Computed values

Task: estimate the PBEsol+DMFT result for Y2FeC2 (space group C2/m).
Answer: electronic specific-heat coefficient γ 19.910 mJ/(mol K²)

Task: estimate the r2SCAN result for DyBi2O4I (space group P4/mmm, No. 123).
Answer: phonon contribution to the entropy (T = 50 K) 32.0 J/(mol K), phonon contribution to the entropy (T = 100 K) 85.6 J/(mol K), phonon contribution to the entropy (T = 200 K) 172.0 J/(mol K), phonon contribution to the entropy (T = 298 K) 236.0 J/(mol K), phonon contribution to the entropy (T = 600 K) 364.8 J/(mol K) and phonon contribution to the entropy (T = 1000 K) 464.0 J/(mol K)

Q: What does r2SCAN give for In3Sn2 (space group R-3m, No. 166)?
A: The energy of cohesion is 2.64 eV atom⁻¹, the density of states at the Fermi energy is 0.49 per eV per atom, the unenhanced Sommerfeld coefficient γ is 5.80 mJ/(mol K²), the ρ is 7.21 g/cc and the ΔH_f (incl. SOC) is 0.102 eV atom⁻¹.

Task: estimate the r2SCAN result for La4Ge2As (space group I-42d, No. 122).
Answer: energy above the ground-state hull 14 meV/atom, energy of cohesion 4.93 eV atom⁻¹, density of states at the Fermi energy 0.87 per eV per atom, unenhanced Sommerfeld coefficient γ 14.28 mJ/(mol K²) and ρ 6.33 g/cc

Task: estimate the r2SCAN result for GaVO4 (space group Cmcm).
Answer: lowest q = 0 optical phonon frequency ν_opt (minus sign if imaginary) 156.4 cm-1, orientation-averaged linear thermal expansion coefficient α_L(300 K) 6.201 ×10⁻⁶ K⁻¹, heat-capacity-weighted average of the mode Grüneisen parameters at 300 K 0.766, Cp (300 K) 107.40 J/(mol K) and 298.15 K entropy 98.40 J/(mol K)

Q: What does r²SCAN+U give for MnFe(PO4)2 (space group Pmn2_1, No. 31)?
A: The phonon contribution to the entropy (T = 50 K) is 8 J/(mol K), the phonon contribution to the entropy (T = 100 K) is 40 J/(mol K), the phonon contribution to the entropy (T = 200 K) is 115 J/(mol K), the phonon contribution to the entropy (T = 298 K) is 184 J/(mol K), the phonon contribution to the entropy (T = 600 K) is 343 J/(mol K) and the phonon contribution to the entropy (T = 1000 K) is 482 J/(mol K).

Task: estimate the PBEsol+DMFT result for CoAlGe (space group P4/nmm) (+2% biaxial strain in the (110) plane, other dimensions held).
Answer: electronic specific-heat coefficient γ 6.573 mJ/(mol K²)

Task: estimate the r2SCAN result for Nb2CrMn5B2 (space group P4/mbm, No. 127).
Answer: energy above the ground-state hull 127 meV/atom, energy of cohesion 4.70 eV atom⁻¹, density of states at the Fermi energy 0.57 per eV per atom, unenhanced Sommerfeld coefficient γ 13.4 mJ/(mol K²) and ρ 7.53 g/cc

Q: What does PET-OMAD-S (machine-learned potential) give for CuPd2 (space group I4/mmm)?
A: The lowest q = 0 optical phonon frequency ν_opt (minus sign if imaginary) is 125.2 cm-1, the orientation-averaged linear thermal expansion coefficient α_L(300 K) is 13.58 ×10⁻⁶ K⁻¹, the heat-capacity-weighted average of the mode Grüneisen parameters at 300 K is 2.498, the Cp (300 K) is 73.35 J/(mol K) and the 298.15 K entropy is 103.56 J/(mol K).

Q: What does r2SCAN give for YIr2Al10 (space group Cmcm)?
A: The energy above the ground-state hull is 4 meV/atom, the energy of cohesion is 4.80 eV atom⁻¹, the density of states at the Fermi energy is 0.30 per eV per atom, the unenhanced Sommerfeld coefficient γ is 9.1 mJ/(mol K²), the ρ is 5.92 g/cc and the ΔH_f (incl. SOC) is -0.612 eV atom⁻¹.

Q: What does r²SCAN+rVV10 give for amorphous Ta74Hf26 oxide (remark: a learned potential made the glass)?
A: The phonon entropy at 300 K is 2.45 k_B per atom and the ZPVE is 70.8 meV/atom.

Q: What does r2SCAN give for La4Co3Ni (space group Pmm2, No. 25)?
A: The energy above the ground-state hull is 100 meV/atom, the energy of cohesion is 4.34 eV atom⁻¹, the density of states at the Fermi energy is 0.67 per eV per atom, the unenhanced Sommerfeld coefficient γ is 12.64 mJ/(mol K²) and the ρ is 6.71 g/cc.